When GeP$_2$ (Pbam) is calculated with r2SCAN+rVV10 with HSE06 band edges, the p-type pinning energy E$_{pin}$(p) − E$_{VBM}$ is 0.42 eV and the n-type doping limit below the CBM is 0.34 eV.
We ran r2SCAN with HSE06 band edges on witherite (BaCO3) (Pnma) (remark: only lower bounds) and found that its p-type pinning energy E$_{pin}$(p) − E$_{VBM}$ is 0.25 eV.
We ran r2SCAN with HSE06 band edges on Y2S3 (Pnma) and found that its p-type pinning energy E$_{pin}$(p) − E$_{VBM}$ is 0.18 eV and its n-type doping limit below the CBM is -1.31 eV.
When pyrite PtN$_2$ is calculated with r2SCAN with HSE06 band edges, the p-type pinning energy E$_{pin}$(p) − E$_{VBM}$ is -1.42 eV and the n-type doping limit below the CBM is -0.14 eV.
When alpha-Zn2V2O7 (C2/c) is calculated with r2SCAN with HSE06 band edges (remark: only lower bounds), the p-type pinning energy E$_{pin}$(p) − E$_{VBM}$ is 1.50 eV and the n-type doping limit below the CBM is 0.00 eV.
When TiO$_2$-II is calculated with r2SCAN with HSE06 band edges (remark: only lower bounds), the p-type pinning energy E$_{pin}$(p) − E$_{VBM}$ is 1.59 eV and the n-type doping limit below the CBM is -0.16 eV.
We ran r2SCAN with HSE06 band edges on the barium aluminum oxide BaAl$_4$O$_7$ (Pmn2$_1$) (remark: only lower bounds) and found that its p-type pinning energy E$_{pin}$(p) − E$_{VBM}$ is 1.32 eV and its n-type doping limit below the CBM is -0.03 eV.
When the silver bismuth indium sulfide AgBi$_2$InS$_5$ (Cmc2$_1$) is calculated with r2SCAN with HSE06 band edges, the p-type pinning energy E$_{pin}$(p) − E$_{VBM}$ is 0.49 eV and the n-type doping limit below the CBM is 0.60 eV.